Simulation summary

[PBEsol] NaNCO (R3m, #160): conventional cell volume (hexagonal axes, 12 atoms) = 171.3 Å³, volume per atom = 14.28 Å³
[MACE-MPA-0+D3(BJ) (machine-learned potential)] In₃Ga₂P₂As₃ (R3m, #160): conventional cell volume (hexagonal axes) = 758.9 Å³, number of formula units Z = 3, volume per atom = 25.30 Å³
[HSE06] YAg3P2S8 (C2/c): conventional cell volume = 1270 Å³, number of formula units Z = 4
[r²SCAN] LaIrGe₂Si (Imm2, #44): conventional cell volume = 193.9 Å³, number of atoms in the cell = 10
[PET-OMAD-S (machine-learned potential)] La₄ZrN₅ (I4/m, #87): conventional cell volume = 335.0 Å³, number of formula units Z = 2, volume per atom = 16.75 Å³
[r²SCAN+rVV10] LaIrAs (P2₁3, #198): conventional cell volume (12 atoms) = 269.8 Å³
[r²SCAN+U] NiFe₂O₄ (Pma2, #28): conventional cell volume = 440.6 Å³, number of formula units Z = 6
[r²SCAN] SrPd₂As₂ (P4/nmm, #129): conventional cell volume (10 atoms) = 199.9 Å³
[r²SCAN+rVV10] CsAu₃Se₂ (P-3m1, #164): conventional cell volume (6 atoms) = 175.8 Å³
[r²SCAN] Ca2La2O5 (C2/m): conventional cell volume (Z = 4) = 619.9 Å³, volume per atom = 17.22 Å³
[PBEsol] Mn₃CuN (P-4m2, #115): conventional cell volume = 52.79 Å³, number of formula units Z = 1, volume per atom = 10.56 Å³
[r²SCAN] Ru₄Zr₃Ge (Im-3m, #229): conventional cell volume (16 atoms) = 259.6 Å³
[r²SCAN+rVV10] CoTh2I2 (C2/m): conventional cell volume = 319.2 Å³, number of formula units Z = 2, volume per atom = 31.92 Å³
[r²SCAN] RuSb2Te (Immm): conventional cell volume = 815.4 Å³, number of atoms in the cell = 32, volume per atom = 25.48 Å³
[HISS] La12PdAuIn4 (P-62m): conventional cell volume = 590.1 Å³, number of formula units Z = 1
[r²SCAN] LiTaN2 (R-3m): conventional cell volume (hexagonal axes) = 149.9 Å³, number of atoms in the cell = 12
[SevenNet-l3i5 (machine-learned potential)] HfWCN (P3m1, #156): conventional cell volume = 44.46 Å³, number of formula units Z = 1
[PBEsol] KLaC₂O₆ (Cm, #8): conventional cell volume = 267.2 Å³, number of formula units Z = 2
[r²SCAN] Ti₄CAs₂N (P-3m1, #164): conventional cell volume (Z = 1) = 104.4 Å³
[r²SCAN] Zr₅Ge₄ (P4₁2₁2, #92): conventional cell volume = 695.5 Å³, number of formula units Z = 4
[r²SCAN+D3(BJ)] C2HgN2Te2 (P21/c) (remark: doubtful: it relaxed to a cell whose proportions differ from the given one's by over 8%): conventional cell volume = 357.1 Å³, number of formula units Z = 2
[r²SCAN+D3(BJ)] Hg₂ZnO₃ (Cmc2₁, #36): conventional cell volume (Z = 4) = 364.8 Å³
[PBE] chalcopyrite MgSiP2 (I-42d): conventional cell volume = 339.1 Å³, number of formula units Z = 4
[r²SCAN+rVV10] NbMo₂O₈F (P2₁/m, #11): conventional cell volume (24 atoms) = 298.3 Å³, volume per atom = 12.43 Å³